Calculations on GeRb2Se3 [C2/m] with r2SCAN+rVV10 yield an electron occupation of the 4p subshell per rubidium atom of 6.0, an occupied Rb 4p band centre relative to the VBM of -10.27 eV, an electron occupation of the 4s subshell per germanium atom of 1.3, an occupied Ge 4s band centre relative to the VBM of -9.15 eV, an electron occupation of the 4p subshell per germanium atom of 2.3 and an electron occupation of the 4p subshell per selenium atom of 4.8.
With HSE12s, we obtain for NaHgSbSe4 [I-4] a bulk modulus B_0 of 15 GPa.
With PET-OMat-S (machine-learned potential), we obtain for RbZnBi [P-6m2] a softest optical mode frequency at q = 0 (negative if unstable) of 39.34 1/cm.
Calculations on BrF3KSb [P-1] with r2SCAN yield a mean Bader charge on potassium atoms of 0.90 e, a mean Bader charge on antimony atoms of 2.07 e, a mean Bader charge on bromine atoms of -0.68 e and a mean Bader charge on fluorine atoms of -0.77 e.
With r2SCAN, we obtain for praseodymium hydride (PrH3) [P2_13] (remark: 4f moments left out) a total magnetic moment per atom of 0.00 μB per atom.
With HSE06, we obtain for Ca on La's site next to a vacancy of Al in rhombohedral LaAlO3 [R-3c] (remark: the host may rearrange around Ca_La–v_Al(0); a level of Ca_La–v_Al may be missing) a binding energy for neutral pair from neutral constituents (energy released on pairing) of 1.76 eV.
Calculations on strontium iridium fluoride (SrIrF5) [C2/c] with r2SCAN yield a computed E_g^dir (with SOC) of 1.20 eV.
Calculations on Li4GaIrO6 [C2] with HSE06 yield a maximum magnitude of the atomic-sphere moment μ(Ir) of 0.92 Bohr magnetons and a maximum magnitude of the atomic-sphere moment μ(O) of 0.17 Bohr magnetons.
Calculations on HfMoAl intermetallic [Cmcm] with r2SCAN, with independent particles yield a thin-film extinction coefficient (k) at λ = 365 nm of 2.97 and a refractive index n of the film at 365 nm of 2.40.
With r2SCAN, we obtain for V12PdSn3 intermetallic [Pmmm] an electric field gradient (EFG) V_zz at palladium nuclei of -0.37 ×10²¹ V/m², a Pd-site field-gradient asymmetry parameter of 0.38, a size of the Pd NMR quadrupolar coupling C_Q of 5.91 MHz and a highest NQR transition frequency for Pd of 1.73 MHz.
Calculations on yttrium gallium silicide (YGaSi) [Imma] with r2SCAN yield a bulk modulus B_0 of 89 GPa.
Calculations on MgZr2Ir2 intermetallic [P4/mbm] with r2SCAN yield a size of the Zr NMR quadrupolar coupling C_Q of 30.7 MHz and a highest NQR transition frequency for Zr of 8.81 MHz.